Ba2TmCoTe5 (Cmc21) by PBE => cell volume (36 atoms) 1276 Å³
LiMgPdSn (F-43m, cubic) by r2SCAN => cell volume (Z = 4) 269.6 Å³